{"compound": "tetragonal CaCoZnGa2", "space_group": "P4/mmm, tetragonal", "method": "DFT (r2SCAN)", "lightness (L*)": 75, "colour parameter a*": -1, "yellowness (b*)": -4, "chroma C*": 4}
{"compound": "V2WRh5", "space_group": "Pbam", "method": "DFT (r2SCAN)", "lightness (L*)": 86, "colour parameter a*": 0.00, "yellowness (b*)": 1, "chroma C*": 1}
{"compound": "tetragonal La3Pd7Ge2", "space_group": "I4/mmm, tetragonal", "method": "DFT (r2SCAN)", "lightness (L*)": 75, "colour parameter a*": 0.00, "yellowness (b*)": 0.00, "chroma C*": 0.00}
{"compound": "tetragonal WCoPt2", "space_group": "I4/mmm, tetragonal", "method": "DFT (r2SCAN)", "lightness (L*)": 80, "colour parameter a*": 1, "yellowness (b*)": -2, "chroma C*": 2}
{"compound": "hexagonal Zr3Fe2Zn3", "space_group": "P-62m, hexagonal", "method": "DFT (r2SCAN)", "lightness (L*)": 79, "colour parameter a*": 2, "yellowness (b*)": -1, "chroma C*": 3}
{"compound": "tetragonal Ti2V2Al", "space_group": "I4/mmm, tetragonal", "method": "DFT (r2SCAN)", "lightness (L*)": 80, "colour parameter a*": -1, "yellowness (b*)": 4, "chroma C*": 4}
{"compound": "La5PtGa2", "space_group": "Pbam", "method": "DFT (r2SCAN)", "lightness (L*)": 81, "colour parameter a*": 0.00, "yellowness (b*)": 3, "chroma C*": 3}
{"compound": "tetragonal Ca2Ni3CuSb4", "space_group": "P-4m2, tetragonal", "method": "DFT (r2SCAN)", "lightness (L*)": 64, "colour parameter a*": 9, "yellowness (b*)": -9, "chroma C*": 13}
{"compound": "tetragonal La2Rh4InGa3", "space_group": "P-4m2, tetragonal", "method": "DFT (r2SCAN)", "lightness (L*)": 79, "colour parameter a*": -2, "yellowness (b*)": 2, "chroma C*": 3}
{"compound": "tetragonal Ti2RhGa", "space_group": "P4/mmm, tetragonal", "method": "DFT (r2SCAN)", "lightness (L*)": 79, "colour parameter a*": -1, "yellowness (b*)": 4, "chroma C*": 4}
{"compound": "LaCuAl3", "space_group": "I-4m2", "method": "DFT (r2SCAN)", "lightness (L*)": 80, "colour parameter a*": 0.00, "yellowness (b*)": -4, "chroma C*": 4}
{"compound": "HgNi2S3", "space_group": "P-3m1", "method": "DFT (r2SCAN)", "lightness (L*)": 75, "colour parameter a*": 2, "yellowness (b*)": -5, "chroma C*": 5}